Simulation summary

crystal & space group & system & theory & remark & result \\
\hline
(11$\bar{2}$1)-oriented hexagonal CaPdPb surface & P$\bar{6}$2m, hexagonal & - & DFT (r2SCAN) & - & surface energy γ 0.74 J m⁻² \\
tetragonal Ba$_2$MgMoO$_6$ & P4/mmm, tetragonal & P4/mmm atomic arrangement with 33% mixed pairs & TPSS & doubtful: it includes the strain energy of another functional's geometry & relative energy vs. Fm$\bar{3}$m ordering 168.4 meV/atom \\
orthorhombic NbV$_6$Ru$_5$ & Cmmm, orthorhombic & - & DFT (r2SCAN) & - & Nb 4d orbital occupancy per atom 4.5; centre of gravity of the occupied Nb 4d states with respect to the Fermi energy -2.54 eV; V 3d orbital occupancy per atom 3.8; centre of gravity of the occupied V 3d states with respect to the Fermi energy -2.59 eV; Ru 4d orbital occupancy per atom 7.3; centre of gravity of the occupied Ru 4d states with respect to the Fermi energy -3.53 eV \\
LiInSe2 & Pna21 & at 300 K & r2SCAN+rVV10 & - & frequency at 50% cumulative lattice thermal conductivity 29 cm⁻¹; frequency at 90% cumulative lattice thermal conductivity 69 cm⁻¹ \\